DFT results

| Crystal | Space group | Functional | R(450 nm) [%] | R(550 nm) [%] | R(633 nm) [%] | R(650 nm) [%] |
|---|---|---|---|---|---|---|
| BaSrPdGa | #160 | r2SCAN+rVV10 | 50 | 60 | 58 | 59 |
| YIrZn11 | #12 | r2SCAN meta-GGA | 53 | 56 | 65 | 66 |
| Pt5InBi | #123 | r2SCAN meta-GGA | 60 | 66 | 67 | 67 |
| BaRu2BP | I4mm | r2SCAN meta-GGA | 39 | 37 | 39 | 39 |
| LaCr2Al20 | #227 | r2SCAN meta-GGA | 63 | 70 | 72 | 73 |
| BaAgAuSn2 | I-4m2 | r2SCAN meta-GGA | 53 | 49 | 44 | 43 |
| YPd7 | Fm-3m | r2SCAN meta-GGA | 51 | 54 | 58 | 60 |
| Y5InSe4 | I4/m | r2SCAN+rVV10 | 35 | 38 | 41 | 42 |
| AgPaS3 | #26 | r2SCAN meta-GGA | 32 | 37 | 38 | 39 |
| Y2MgRh5Ge2 | P4/mbm | r2SCAN meta-GGA | 40 | 54 | 59 | 59 |
| MoPd | #51 | r2SCAN meta-GGA | 59 | 61 | 61 | 62 |
| PtCu2 | #12 | r2SCAN meta-GGA | 57 | 63 | 65 | 65 |
| YNi5P2 | #71 | r2SCAN meta-GGA | 42 | 50 | 55 | 56 |
| Nb4WSi3 | #140 | r2SCAN meta-GGA | 52 | 54 | 58 | 59 |
| Sc2MnAl | P4/mmm | r2SCAN meta-GGA | 46 | 48 | 47 | 47 |
| Pt6SnBi | #123 | r2SCAN meta-GGA | 61 | 59 | 60 | 60 |
| TiPdPt14 | #123 | r2SCAN meta-GGA | 71 | 75 | 75 | 75 |
| Mg8Ni2In3 | #65 | r2SCAN meta-GGA | 70 | 70 | 69 | 69 |
| YMgCu2 | #38 | r2SCAN meta-GGA | 53 | 61 | 69 | 70 |
| Hf2Co2PdAl5 | #127 | r2SCAN meta-GGA | 47 | 56 | 59 | 60 |
| Y2AgAl | #51 | r2SCAN meta-GGA | 49 | 53 | 54 | 54 |
| SrAuSn2 | #11 | r2SCAN meta-GGA | 49 | 47 | 49 | 50 |
| Ra2CaReO6 | Fm-3m | r2SCAN meta-GGA | 17 | 14 | 12 | 12 |
| AuSnAs2 | #12 | r2SCAN meta-GGA | 55 | 55 | 57 | 58 |
| Nb2MoGa2 | P4/mbm | r2SCAN meta-GGA | 53 | 52 | 53 | 52 |
| CaMgZnGa2 | #119 | r2SCAN meta-GGA | 51 | 63 | 55 | 53 |
| Ba3Au2Zn2 | #71 | r2SCAN meta-GGA | 58 | 62 | 64 | 65 |
| Ca3Pd4Al4 | #217 | r2SCAN meta-GGA | 50 | 62 | 66 | 66 |
| PrPd2As2 | #139 | r2SCAN meta-GGA | 44 | 47 | 52 | 52 |
| Y8CP3Te4 | #166 | r2SCAN+rVV10 | 30 | 31 | 31 | 31 |
| Sr4ZnGa | #123 | r2SCAN+rVV10 | 47 | 65 | 67 | 66 |
| NiPdP | #189 | r2SCAN meta-GGA | 47 | 46 | 52 | 52 |